DFT results

compound & symmetry & functional & film's extinction coefficient k at 248 nm & film's refractive index n at 248 nm \\
\hline
Ti6ON & P-31c & r2SCAN, with independent particles & 2.45 & 1.70 \\
MgV2N3 & P63/mcm & r2SCAN, with independent particles & 2.01 & 2.71 \\